Simulation summary

At the PBEsol+DMFT level, La4RhLi3 in Pmm2 shows an electronic heat capacity coefficient γ of 14.240 mJ/(mol K²). At the PBEsol+DMFT level, AlCoNiCu in Pmmm shows an electronic heat capacity coefficient γ of 15.944 mJ/(mol K²).